First-principles data

We ran GGA-PBE on tetragonal YCu4Al8 (#139) and found that its cell volume (26 atoms) is 399.4 Å³.
When cubic Ag2CuSn (#225) is calculated with GGA-PBEsol, the cell volume is 269.1 Å³ and the number of formula units Z is 4.
We ran r²SCAN on orthorhombic Zr3TlS (#63) and found that its cell volume (20 atoms) is 424.8 Å³.
We ran PET-MAD-S 1.6 (machine-learned potential) on rock-salt TiN (Fm-3m) and found that its cell volume (Z = 4) is 76.33 Å³.
When rhombohedral Sr3Ga2O6 (#148) is calculated with HSE, the cell volume (hexagonal axes, 99 atoms) is 1607 Å³.
When tetragonal NiIr4ZnGa2 (#123) is calculated with r²SCAN, the cell volume is 107.3 Å³, the number of formula units Z is 1 and the volume per atom is 13.41 Å³.
We ran r2SCAN+rVV10 on SnSe2 (P21/c) and found that its cell volume (48 atoms) is 1598 Å³.
We ran GGA-PBE on monoclinic HfO2 (P21/c) and found that its cell volume is 141.9 Å³ and its number of formula units Z is 4.
We ran MACE-MPA-0 (machine-learned potential) on rhombohedral YLuO3 (#167) and found that its cell volume (hexagonal axes) is 422.9 Å³ and its number of formula units Z is 6.
When tetragonal TaNbP2 (#123) is calculated with GGA-PBEsol, the cell volume is 63.14 Å³, the number of formula units Z is 1 and the volume per atom is 15.78 Å³.
We ran HSE on KIrS2 (R3m) and found that its cell volume (hexagonal axes, 12 atoms) is 241.0 Å³.
When pyrite-type FeTe2 (#205) is calculated with GGA-PBEsol, the cell volume (12 atoms) is 235.8 Å³.
When cubic SrYIr4 (#216) is calculated with GGA-PBEsol, the cell volume (24 atoms) is 432.6 Å³.
We ran r²SCAN on tetragonal BaSn2PAs (#99) and found that its cell volume (5 atoms) is 170.5 Å³.
When RaTi2O5 (Pnma) is calculated with HSE, the cell volume is 473.9 Å³ and the number of atoms in the cell is 32.
We ran r²SCAN on YMnGa (Pnma) and found that its cell volume is 246.2 Å³ and its number of atoms in the cell is 12.
We ran GGA-PBEsol on orthorhombic ZnCd2O3 (#36) and found that its cell volume (24 atoms) is 347.1 Å³.
When NbInSn (Ama2) is calculated with r²SCAN, the cell volume (24 atoms) is 554.2 Å³.
We ran r2SCAN+rVV10 on orthorhombic KrF2 (#19) and found that its cell volume (36 atoms) is 702.4 Å³.
When orthorhombic ordered YSi0.5Ge0.5 (#38) is calculated with PET-OMat-S (machine-learned potential), the cell volume is 178.2 Å³ and the number of atoms in the cell is 8.
We ran BEEF-vdW on YPd4Al8 (I4/mmm) and found that its cell volume is 428.5 Å³, its number of atoms in the cell is 26 and its volume per atom is 16.48 Å³.
When hexagonal V4ZnAlC2 (#187) is calculated with PET-OMat-S (machine-learned potential), the cell volume is 96.18 Å³ and the number of formula units Z is 1.
When OsInOCl4 (C2/m) is calculated with r2SCAN+rVV10, the cell volume is 290.5 Å³, the number of formula units Z is 2 and the volume per atom is 20.75 Å³.
We ran PBE+D3(BJ) on tetragonal LuOBiS2 (#129) and found that its cell volume is 206.7 Å³, its number of formula units Z is 2 and its volume per atom is 20.67 Å³.
We ran GGA-PBEsol on orthorhombic HfTaGeO6 (#44) and found that its cell volume (18 atoms) is 183.0 Å³ and its volume per atom is 10.16 Å³.
We ran PET-OMAD-S (machine-learned potential) on V4Pt5Au (P4/mmm) and found that its cell volume (Z = 1) is 141.9 Å³.
When Sn2GeTe3 (Immm) is calculated with PET-MAD-S 1.6 (machine-learned potential), the cell volume is 367.2 Å³ and the number of formula units Z is 2.
When tetragonal SnGe7 (#115) is calculated with GFN1-xTB (tight binding), the cell volume is 201.8 Å³ and the number of formula units Z is 1.
When monoclinic Sr2As2O2Te2Se (#12) is calculated with GGA-PBEsol, the cell volume (Z = 2) is 417.3 Å³.
When orthorhombic V4AlB5 (#38) is calculated with PET-OMAD-S (machine-learned potential), the cell volume is 186.8 Å³ and the number of formula units Z is 2.
When hexagonal KSnAs (#186) is calculated with GGA-PBE, the cell volume (Z = 2) is 196.3 Å³ and the volume per atom is 32.71 Å³.
When cubic NaLi7 (#229) is calculated with AM05, the cell volume is 364.2 Å³ and the number of formula units Z is 2.